Simulation summary

Task: estimate the r2SCAN+rVV10 shifted to the HSE06 gap result for As2Se2S (R3m).
Answer: calculated absorption onset energy minus bandgap 0.07 eV, threshold energy for direct absorption of 10 per micrometer 1.40 eV, direct contribution to the absorption coefficient at 589 nm 53 per μm and η_max of an ideal 0.5 μm thick solar cell (direct transitions only) 30.4 %

Task: estimate the r2SCAN+U shifted to the HSE06 gap result for F2FeO3W (Cmcm, #63).
Answer: calculated absorption onset energy minus bandgap 0.92 eV, threshold energy for direct absorption of 10 per micrometer 4.81 eV, direct contribution to the absorption coefficient at 589 nm 0.00 per μm and η_max of an ideal 0.5 μm thick solar cell (direct transitions only) 4.0 %

Task: estimate the r2SCAN shifted to the HSE06 gap result for AgS2Sc (R3m, #160).
Answer: calculated absorption onset energy minus bandgap 0.70 eV, threshold energy for direct absorption of 10 per micrometer 3.16 eV, direct contribution to the absorption coefficient at 589 nm 0.00 per μm and η_max of an ideal 0.5 μm thick solar cell (direct transitions only) 2.5 %

Q: What does r2SCAN+rVV10 shifted to the HSE06 gap give for Cl6MgPu (C2/m, #12)?
A: The calculated absorption onset energy minus bandgap is 0.12 eV, the threshold energy for direct absorption of 10 per micrometer is 3.42 eV, the direct contribution to the absorption coefficient at 589 nm is 0.00 per μm and the η_max of an ideal 0.5 μm thick solar cell (direct transitions only) is 7.5 %.

Task: estimate the r2SCAN+rVV10 shifted to the HSE06 gap result for I3In2Na (Immm, #71).
Answer: calculated absorption onset energy minus bandgap 0.41 eV, threshold energy for direct absorption of 10 per micrometer 2.96 eV, direct contribution to the absorption coefficient at 589 nm 0.00 per μm and η_max of an ideal 0.5 μm thick solar cell (direct transitions only) 11.4 %

Task: estimate the r2SCAN+rVV10 shifted to the HSE06 gap result for Cs3Pu2ScSe6 (C2/m, #12).
Answer: calculated absorption onset energy minus bandgap 0.75 eV, threshold energy for direct absorption of 10 per micrometer 3.42 eV, direct contribution to the absorption coefficient at 589 nm 0.00 per μm and η_max of an ideal 0.5 μm thick solar cell (direct transitions only) 6.0 %

Task: estimate the r2SCAN shifted to the HSE06 gap result for HNpO (R-3m, #166).
Answer: calculated absorption onset energy minus bandgap 0.06 eV, threshold energy for direct absorption of 10 per micrometer 1.98 eV, direct contribution to the absorption coefficient at 589 nm 21 per μm and η_max of an ideal 0.5 μm thick solar cell (direct transitions only) 23.6 %

Q: What does r2SCAN+rVV10 shifted to the HSE06 gap give for Cl3SU (Imma, #74)?
A: The calculated absorption onset energy minus bandgap is 0.29 eV, the threshold energy for direct absorption of 10 per micrometer is 2.91 eV, the direct contribution to the absorption coefficient at 589 nm is 0.00 per μm and the η_max of an ideal 0.5 μm thick solar cell (direct transitions only) is 13.7 %.

Q: What does r2SCAN shifted to the HSE06 gap + SOC give for Ca2Bi2O2Se3 (C2/m)?
A: The calculated absorption onset energy minus bandgap is 0.12 eV, the threshold energy for direct absorption of 10 per micrometer is 1.70 eV and the η_max of an ideal 0.5 μm thick solar cell (direct transitions only) is 27.5 %.

Q: What does r2SCAN+U+rVV10 shifted to the HSE06 gap give for Br6CsMgV (C2, #5)?
A: The calculated absorption onset energy minus bandgap is 0.10 eV, the threshold energy for direct absorption of 10 per micrometer is 4.11 eV, the direct contribution to the absorption coefficient at 589 nm is 0.00 per μm and the η_max of an ideal 0.5 μm thick solar cell (direct transitions only) is 5.9 %.

Task: estimate the r2SCAN shifted to the HSE06 gap + SOC result for La3N2Sb (Pmmn, #59).
Answer: calculated absorption onset energy minus bandgap 0.13 eV, threshold energy for direct absorption of 10 per micrometer 2.03 eV, direct contribution to the absorption coefficient at 589 nm 12 per μm and η_max of an ideal 0.5 μm thick solar cell (direct transitions only) 2.3 %

Q: What does r2SCAN shifted to the HSE06 gap give for As6BaBe8 (R-3, #148)?
A: The calculated absorption onset energy minus bandgap is 0.68 eV, the threshold energy for direct absorption of 10 per micrometer is 2.78 eV, the direct contribution to the absorption coefficient at 589 nm is 4.2 per μm and the η_max of an ideal 0.5 μm thick solar cell (direct transitions only) is 13.6 %.

Q: What does r2SCAN+U+rVV10 shifted to the HSE06 gap give for Cl8Hg2MnTl (P-1, #2)?
A: The calculated absorption onset energy minus bandgap is 0.06 eV, the threshold energy for direct absorption of 10 per micrometer is 3.03 eV, the direct contribution to the absorption coefficient at 589 nm is 0.00 per μm and the η_max of an ideal 0.5 μm thick solar cell (direct transitions only) is 15.1 %.

Task: estimate the r2SCAN shifted to the HSE06 gap + SOC result for AtBiO (P4/nmm, #129).
Answer: calculated absorption onset energy minus bandgap 0.08 eV, threshold energy for direct absorption of 10 per micrometer 1.68 eV, direct contribution to the absorption coefficient at 589 nm 18 per μm and η_max of an ideal 0.5 μm thick solar cell (direct transitions only) 23.4 %

Q: What does r2SCAN shifted to the HSE06 gap + SOC give for Ba3PoSe2 (P-3m1)?
A: The calculated absorption onset energy minus bandgap is 0.59 eV, the threshold energy for direct absorption of 10 per micrometer is 2.90 eV, the direct contribution to the absorption coefficient at 589 nm is 1.9 per μm and the η_max of an ideal 0.5 μm thick solar cell (direct transitions only) is 13.5 %.

Task: estimate the r2SCAN+rVV10 shifted to the HSE06 gap result for P2S6V (P1, #1).
Answer: calculated absorption onset energy minus bandgap 0.09 eV, threshold energy for direct absorption of 10 per micrometer 1.52 eV, direct contribution to the absorption coefficient at 589 nm 8.4 per μm and η_max of an ideal 0.5 μm thick solar cell (direct transitions only) 30.5 %

Q: What does r2SCAN shifted to the HSE06 gap give for orthorhombic ZnSnN2 (Pna21)?
A: The calculated absorption onset energy minus bandgap is 0.04 eV, the threshold energy for direct absorption of 10 per micrometer is 2.43 eV, the direct contribution to the absorption coefficient at 589 nm is 8.4 per μm and the η_max of an ideal 0.5 μm thick solar cell (direct transitions only) is 32.3 %.

Task: estimate the r2SCAN shifted to the HSE06 gap result for LaPuS3 (Pnma, #62).
Answer: calculated absorption onset energy minus bandgap 0.12 eV, threshold energy for direct absorption of 10 per micrometer 1.92 eV, direct contribution to the absorption coefficient at 589 nm 9.0 per μm and η_max of an ideal 0.5 μm thick solar cell (direct transitions only) 29.2 %

Task: estimate the r2SCAN+rVV10 shifted to the HSE06 gap result for AlNaSe4Zn2 (I-42m, #121).
Answer: calculated absorption onset energy minus bandgap 0.12 eV, threshold energy for direct absorption of 10 per micrometer 3.83 eV, direct contribution to the absorption coefficient at 589 nm 0.00 per μm and η_max of an ideal 0.5 μm thick solar cell (direct transitions only) 6.9 %

Task: estimate the r2SCAN+rVV10 shifted to the HSE06 gap result for Cl4Cs2F2Rh (C2/m, #12).
Answer: calculated absorption onset energy minus bandgap 0.06 eV, threshold energy for direct absorption of 10 per micrometer 1.89 eV, direct contribution to the absorption coefficient at 589 nm 0.90 per μm and η_max of an ideal 0.5 μm thick solar cell (direct transitions only) 15.5 %

Task: estimate the r2SCAN shifted to the HSE06 gap result for BaCaSn (P63mc, #186).
Answer: calculated absorption onset energy minus bandgap 0.57 eV, threshold energy for direct absorption of 10 per micrometer 0.88 eV, direct contribution to the absorption coefficient at 589 nm 44 per μm and η_max of an ideal 0.5 μm thick solar cell (direct transitions only) 0.8 %

Q: What does r2SCAN shifted to the HSE06 gap give for La2MnO2Se2 (Cmc21, #36)?
A: The calculated absorption onset energy minus bandgap is 0.20 eV, the threshold energy for direct absorption of 10 per micrometer is 2.99 eV, the direct contribution to the absorption coefficient at 589 nm is 0.00 per μm and the η_max of an ideal 0.5 μm thick solar cell (direct transitions only) is 6.6 %.

Task: estimate the r2SCAN+rVV10 shifted to the HSE06 gap result for (NH4)2C6O8N6 (C2/m, #12).
Answer: calculated absorption onset energy minus bandgap 0.33 eV, threshold energy for direct absorption of 10 per micrometer 2.05 eV and η_max of an ideal 0.5 μm thick solar cell (direct transitions only) 18.7 %

Q: What does r2SCAN+rVV10 shifted to the HSE06 gap give for MgCdTe2 (I-42d)?
A: The calculated absorption onset energy minus bandgap is 0.03 eV, the threshold energy for direct absorption of 10 per micrometer is 3.43 eV, the direct contribution to the absorption coefficient at 589 nm is 0.00 per μm and the η_max of an ideal 0.5 μm thick solar cell (direct transitions only) is 12.5 %.